First-principles data

DFT-r2SCAN predicts that hexagonal Be3N2 has a magnetic moment per formula unit of 0.00 μB.
LDA (VWN) predicts that CrZrN2 in P4/mmm (remark: another spin order may be lower) has a magnetic moment of 2.83 μB per formula unit.